When the Eu-Co-Ga compound EuCo2Ga3 in Cmcm is calculated with DFT (r2SCAN), the elastic constant (C11) is 139 GPa, the elastic constant (C12) is 61.3 GPa, the elastic constant (C13) is 51.2 GPa, the elastic constant (C22) is 152 GPa, the elastic constant (C23) is 65.8 GPa and the elastic constant (C33) is 201 GPa.
We ran DFT (r2SCAN) on SiS2-type beryllium bromide and found that its Frohlich mass (hole) is 3.6 m_e and its Frohlich mass (electron) is 0.55 m_e.
We ran hybrid DFT (HSE06) on hafnium zirconium nitride (HfZr2N4) in I-42d and found that its theoretical least direct gap is 1.64 eV.
We ran r2SCAN with HSE06 band edges on substitutional aluminum on the zinc site (Al_Zn) in ordered Cd0.2Zn0.8O in I-4m2 (4e site at (0, 0, 0.39), most favorable growth conditions for the defect) (remark: further charges may be stable) and found that its formation energy with Fermi level at valence band top (charge +1) is -1.99 eV.
We ran r2SCAN+rVV10 with HSE06 band edges on a WC-type MoP(10-11)/wurtz-stannite AgCd2GaS4(010) Schottky contact (remark: this method failed a lab check: a barrier's change between two metals on one substrate) and found that its electron barrier is 0.726 eV and its hole barrier is 1.50 eV.
We ran DFT (r2SCAN) on GaCdPS in R3m and found that its highest polar longitudinal frequency is 371 cm-1.
Experiment gives unstrained SnS2 (P-3m1) a band gap of 2.28 eV (single crystal, 300 K, indirect, XPS and IPES). We ran LDA+SOC on SnS2 (tin disulfide) in Fd-3m (uniaxial [001] strain of -3.6%, laterally clamped) and found that its theoretical band gap is 0.94 eV.
We ran DFT (r2SCAN) on the Mg-Ta-Al compound Mg2TaAl5 in I4/mmm and found that its electrons per atom (filled shells, Ta 5d) is 4.4, its band centre from the Fermi level (filled shells, Ta 5d) is -2.62 eV, its electrons per atom (filled shells, Al 3p) is 2.4 and its band centre from the Fermi level (filled shells, Al 3p) is -3.85 eV.
When bismuth tin sulfide (Bi2Sn5S8) in P-3m1 is calculated with r2SCAN with spin–orbit coupling (remark: The undoped crystal's own electrons and holes change the coefficient by 10 μV/K or more up to 10²⁰ per cm³ at 300 K, up to 10²⁰ at 600 K and up to 10²⁰ at 900 K, and the second set's often at heavier doping and lower temperature too. Those values hang on the overlap, and on giving electrons and holes the same relaxation time. r2SCAN can close a real gap. HSE06 gives these bands no gap), the undoped conductivity over relaxation time (300 K) is 12 ×10¹⁸ per Ω m s, the undoped conductivity over relaxation time (600 K) is 13 ×10¹⁸ per Ω m s and the undoped conductivity over relaxation time (900 K) is 14 ×10¹⁸ per Ω m s.
We ran r2SCAN and r2SCAN+rVV10 on GaGeAsSe in P3m1 and found that its static dielectric constant is 10.6.
When the La-Mn-Pt-Ga compound La2MnPt3Ga4 in P-4m2 is calculated with DFT (r2SCAN), the net magnetic moment is 0.00 μB per atom.
We ran DFT (r2SCAN) on the Mg-Au-Al compound Mg8Au6Al in R-3 and found that its unscreened plasma energy of free electrons is 4.84 eV, its least unscreened plasma energy over polarisations is 4.14 eV, its lowest plasmon is 8.82 eV, its plasmonic quality −ε1/ε2 at 633 nm is 0.32, its sunlight absorbed by an opaque piece is 33 % and its daylight through a 10 nm film is 22 %.
When HgCd3Se2Te2 in R3m (-3% biaxial strain in the (10-10) plane) is calculated with hybrid DFT (HSE06), the theoretical band gap is 0.58 eV.
In the lab, SnSe2 (P-3m1) shows a formation enthalpy of -124.7 kJ/mol (298 K). When CdI2-type tin diselenide (structure relaxed with r2SCAN+rVV10) is calculated with RPA (remark: from white Sn), the formation energy is -0.45 eV per atom.
When bismuth indium oxide (BiInO2) in P6_3/mmc is calculated with r2SCAN+rVV10, the bulk modulus is 130 GPa.
When sodium yttrium iridium oxide (NaY2IrO6) in P2_1/c is calculated with DFT (r2SCAN), the nearest neighbours (Ir–O) is 1.93 Å, the nearest neighbours (Na–O) is 2.20 Å and the nearest neighbours (Y–O) is 2.22 Å.
We ran r2SCAN+rVV10 on barium manganese selenide (BaMnSe2) in P2_1/c and found that its mean electron effective mass is 1.70 electron masses.
When substitutional gallium on the arsenic site (Ga_As) (6-fold site) in alpha-arsenic telluride (1/12 substitution) is calculated with r2SCAN+rVV10, the substitution energy is -0.48 eV.
We ran DFT (r2SCAN) on AmSiBO5 in P31 (remark: One compound that might be among its lowest competing phases, Am3Si2O7(BO3) (structure by analogy, space group Pbca, with 128 atoms in its primitive cell), went uncalculated, so the energy above the hull may be too low) and found that its energy above hull is 0.0 meV/atom.
When BeMgSi2As4 in I-4 is calculated with DFT (r2SCAN), the field gradient Vzz (Mg) is 0.128 ×10²¹ V/m², the field gradient's asymmetry (Mg) is 0.00, the quadrupole coupling size (Mg) is 0.617 MHz, the highest NQR line (Mg) is 0.185 MHz, the field gradient Vzz (Be) is 0.112 ×10²¹ V/m² and the field gradient's asymmetry (Be) is 0.00.
We ran DFT (r2SCAN) on GaScTeO6 in P-31c and found that its mean Bader charge (Sc) is 2.21 e, its mean Bader charge (Ga) is 2.02 e, its mean Bader charge (Te) is 3.46 e and its mean Bader charge (O) is -1.28 e.
We ran hybrid DFT (HSE06) on AgMg2InTe4 in I-42m and found that its net magnetic moment is 0.00 μB per atom.
When Al on Sc's site in ScAlO3 perovskite in Pnma is calculated with r2SCAN with HSE06 band edges (remark: further charges may be stable), the unpaired electrons (charge +2) is 0.00, the unpaired electrons (charge +1) is 1 and the unpaired electrons (charge 0) is 0.00.
When strontium titanium carbide (SrTi2C2) in I4/mmm (with the lattice vectors of SrMn2C2) is calculated with DFT (r2SCAN), the mean distance to the nearest neighbour is 2.249 Å and the mean distance from the Ti site to its 4 nearest neighbours is 2.070 Å.
When HfO2 in Pca21 is calculated with DFT (r2SCAN), the specific heat at 300 K is 0.272 J/(g K).
When sodium lead vanadium chloride (Na2PbVCl6) in R3 is calculated with r2SCAN with spin–orbit coupling, the spin magnetisation is 0.14 T.
We ran TASK on Cd3PBr2Cl in Pm and found that its hole mass (harmonic mean over directions) is 0.422 m_e.
We ran r2SCAN+rVV10 on the Ti-V-Co-Bi compound TiVCo2Bi2 in P-4m2 (remark: doubtful) and found that its volume is 17.7 Å³ per atom.
We ran r2SCAN shifted to the HSE06 gap on BaKBP2O8 in Cc and found that its refractive index at long wavelengths is 1.58, its electronic permittivity is 2.49, its refractive index at 589 nm is 1.59, its birefringence at long wavelengths is 0.017, its birefringence at 589 nm is 0.017 and its Abbe number is 81.
We ran DFT (r2SCAN) on diffusion of interstitial gold in cuprite cuprous oxide (singly negative) (remark: The lowest form's or the saddle's largest moves, in the smaller cell and then in HSE06, add up to over 0.8 Å, so HSE06's value is less sure) and found that its migration barrier (in all three dimensions) is 0.69 eV.
When orthorhombic magnesium metasilicate perovskite(120) (O termination above O and MgO) is calculated with DFT (r2SCAN), the surface energy is 1.17 J/m².
When magnesium zinc sulfide (Mg2ZnS3) in Cc is calculated with DFT (r2SCAN), the lattice thermal conductivity along a at 300 K by the Boltzmann equation in r2SCAN is 13.55 W/(m K), the lattice thermal conductivity along b at 300 K by the Boltzmann equation in r2SCAN is 11.67 W/(m K), the lattice thermal conductivity along c at 300 K by the Boltzmann equation in r2SCAN is 13.73 W/(m K), the free path beyond which half of the heat is carried at 300 K by the Boltzmann equation in r2SCAN is 112.0 nm, the mean lattice thermal conductivity with one isotope of each element at 300 K by the Boltzmann equation in r2SCAN is 13.34 W/(m K) and the share of the heat-carrying phonons' scattering that is by four-phonon collisions at 300 K by the Boltzmann equation in r2SCAN is 7.6 %.